First-principles data

crystal; symmetry; functional; hole conductivity effective mass (HSE06 bands) [mₑ]
SrSc2Se4; Fd-3m; a thermal average over PBEsol's bands (fitted to HSE06's, with spin-orbit coupling); 2.148